DFT results

HSE06 predicts that monoclinic CaMgYWO₆ (space group #8) has a cell volume per atom of 12.4 Å³ per atom. HSE06 predicts that Li2AgCaF8 (space group C2/m) has a calculated band-gap energy of 2.19 eV. HSE06 gives cubic CdO (space group #223) a calculated band-gap energy of 1.56 eV. In experiments on CdO (rocksalt, Fm-3m), the band gap is 0.84 eV (300 K, indirect). r2SCAN predicts that rhombohedral Sr₂Au₁₂Zn₅ (space group #166) has an abs. cross section per particle volume (small sphere in water, 400–700 nm) of 29 μm²/μm³ and an abs. cross section per particle volume (small sphere in water, 700–1350 nm) of 2.3 μm²/μm³.